Calculated properties

CdS(110) (F-43m)/KPrS$_{2}$(10-14) (R-3m) heterointerface by r²SCAN+rVV10 with HSE06 band edges (remark: 4f levels left out) => valence band lineup (CdS measured from KPrS$_{2}$) 0.49 eV, conduction band lineup (CdS measured from KPrS$_{2}$) -0.47 eV
P-3m1 SrMg2As2(10-11) on I-42d CuInSe2(110), fit 2 by r²SCAN+rVV10 with HSE06 band edges => valence band lineup (SrMg$_{2}$As$_{2}$ measured from CuInSe$_{2}$) 0.393 eV, conduction band lineup (SrMg$_{2}$As$_{2}$ measured from CuInSe$_{2}$) 1.51 eV
Ba$_{4}$As$_{2}$O(101) (I4/mmm)/InF$_{3}$(0001) (R-3c) heterointerface by r²SCAN+rVV10 with HSE06 band edges => valence band lineup (Ba$_{4}$As$_{2}$O measured from InF$_{3}$) 6.20 eV, conduction band lineup (Ba$_{4}$As$_{2}$O measured from InF$_{3}$) 0.893 eV
ScNiSb(110) (F-43m)/CaMg$_{2}$As$_{2}$(10-11) (P-3m1) heterointerface by r²SCAN+rVV10 with HSE06 band edges => valence band lineup (ScNiSb measured from CaMg$_{2}$As$_{2}$) 1.22 eV, conduction band lineup (ScNiSb measured from CaMg$_{2}$As$_{2}$) -0.266 eV
MoO$_{3}$(100) (Pnma)/CdSe(11-20) (P6$_{3}$mc) heterointerface by r²SCAN+rVV10 with HSE06 band edges => valence band lineup (MoO$_{3}$ measured from CdSe) -2.51 eV, conduction band lineup (MoO$_{3}$ measured from CdSe) -0.76 eV
PtO$_{2}$(010) (Pnnm)/YBO$_{3}$(100) (Cmcm) heterointerface by r²SCAN+rVV10 with HSE06 band edges => valence band lineup (PtO$_{2}$ measured from YBO$_{3}$) 1.18 eV, conduction band lineup (PtO$_{2}$ measured from YBO$_{3}$) -3.82 eV
P-4m2 AlGaAs2(100) [zincblende (110)] on I-42d ZnSnAs2(110) by HSE (remark: not checked against measurements) => valence band lineup (AlGaAs$_{2}$ measured from ZnSnAs$_{2}$) -0.40 eV, conduction band lineup (AlGaAs$_{2}$ measured from ZnSnAs$_{2}$) 0.70 eV
AlP(110) (F-43m)/ZnGeAs$_{2}$(110) (I-42d) heterointerface, coincidence cell 4 by HSE (remark: this method missed its lab check) => valence band lineup (AlP measured from ZnGeAs$_{2}$) -1.19 eV, conduction band lineup (AlP measured from ZnGeAs$_{2}$) 0.03 eV